HSEsol run on rubidium hexaiodopalladate(IV) (Rb2PdI6) in I4/m, no. 87 finished: unit cell volume (Z = 2) = 684.9 Å³, volume per atom = 38.05 Å³
GGA-PBE run on Ag3Zn3Ge2 in Pmm2 finished: unit cell volume (Z = 1) = 137.9 Å³
LDA run on Si2GeSn in P3m1 finished: volume of the unit cell = 94.02 Å³, number of formula units Z = 1
r²SCAN run on Ca3Mg2Cu2P4 in P-3m1, no. 164 finished: volume of the unit cell (Z = 1) = 216.6 Å³
GFN1-xTB (tight binding) run on AlGaPAs in R3m, no. 160 finished: unit-cell volume (hexagonal axes) = 266.4 Å³, number of atoms in the cell = 12
HSE run on ScRhFeCd in F-43m, no. 216 finished: cell volume V = 268.0 Å³, number of atoms in the cell = 16
r²SCAN run on BaMg5 in F-43m, no. 216 finished: volume of the conventional unit cell = 687.1 Å³, number of atoms in the cell = 24
GGA-PBEsol run on SnCdGe2N4 in Cm finished: conventional cell volume (16 atoms) = 215.8 Å³
r2SCAN+rVV10 run on SrMgP2Se6 in P21, no. 4 finished: unit cell volume (Z = 2) = 498.4 Å³
r2SCAN+rVV10 run on scandium(II) chloride (ScCl2) in P-3m1, no. 164 finished: cell volume (Z = 1) = 66.12 Å³, volume per atom = 22.04 Å³
r²SCAN run on Hf2Al in I4/mcm finished: unit cell volume = 243.0 Å³, number of formula units Z = 4, volume per atom = 20.25 Å³
PET-OMat-S (machine-learned potential) run on Cd12Se9TeS2 in Cm, no. 8 finished: conventional cell volume = 1427 Å³, number of atoms in the cell = 48
OFR2 run on AcBr2I in Cmcm, no. 63 finished: conventional cell volume (16 atoms) = 529.1 Å³
optB88-vdW run on Mg2Cd3Te5 in R-3m, no. 166 finished: unit cell volume (hexagonal axes) = 835.0 Å³, number of formula units Z = 3
r²SCAN run on BaNiAuSn2 in P4/nmm, no. 129 finished: unit-cell volume (10 atoms) = 238.6 Å³
LAK run on β-TaRu finished: volume of the conventional unit cell = 32.71 Å³, number of atoms in the cell = 2
r²SCAN run on PmPdSbO6 in P-31c, no. 163 finished: unit-cell volume (Z = 2) = 238.7 Å³
r2SCAN+D3(BJ) run on Se2F in C2/m finished: cell volume V (12 atoms) = 236.0 Å³, volume per atom = 19.67 Å³
GGA-PBEsol run on T2-V5B2Si finished: volume of the unit cell = 349.8 Å³, number of formula units Z = 4
LDA run on CsNaGe2H6 in Pm, no. 6 finished: unit cell volume = 166.1 Å³, number of formula units Z = 1
LDA run on BaSrMoO4 in I4mm finished: cell volume = 199.0 Å³, number of formula units Z = 2
GGA-PBEsol run on Ag2PtH4 in I4/mmm, no. 139 finished: unit-cell volume (Z = 2) = 146.3 Å³
GGA-PBEsol run on Ba2Mg3Ga in R-3m, no. 166 finished: cell volume (hexagonal axes) = 534.0 Å³, number of formula units Z = 3
r2SCAN+D3(BJ) run on In4TeSe2S in P3m1, no. 156 finished: unit-cell volume = 243.0 Å³, number of formula units Z = 1
r2SCAN+rVV10 run on Cs2KBi2Br9 in P-3m1 finished: conventional cell volume = 522.9 Å³, number of atoms in the cell = 14
LDA run on Y2ScGaN4 in R-3m, no. 166 finished: unit cell volume (hexagonal axes) = 287.2 Å³, number of formula units Z = 3
SevenNet-0 (machine-learned potential) run on cubic barium plumbate finished: cell volume (Z = 1) = 82.80 Å³, volume per atom = 16.56 Å³
GGA-PBE run on BiSbSeTe2 in Imm2 finished: volume of the conventional unit cell = 628.1 Å³, number of atoms in the cell = 20
r²SCAN run on Mg2Zr2Pt3 in R-3m, no. 166 finished: unit-cell volume (hexagonal axes, Z = 3) = 401.8 Å³
r2SCAN+rVV10 run on CaInSn2N2 in P-3m1, no. 164 finished: unit cell volume (6 atoms) = 110.9 Å³, volume per atom = 18.48 Å³
rev-vdW-DF2 run on Ge4SSe2Te in Pm, no. 6 finished: unit cell volume = 192.9 Å³, number of formula units Z = 1, volume per atom = 24.12 Å³
r²SCAN run on Lu3CuO5 in R-3, no. 148 finished: unit cell volume (hexagonal axes, 216 atoms) = 2914 Å³, volume per atom = 13.49 Å³